Simulation summary

Formula	Space group	Theory	Result
Ge₂STe	No. 6	PET-OMAD-S (machine-learned potential)	cell volume 97.09 Å³; number of formula units Z 1; volume per atom 24.27 Å³
CoO₆Te₂Zn	No. 14	HSE06	volume of the conventional unit cell (Z = 2) 243.9 Å³; volume per atom 12.19 Å³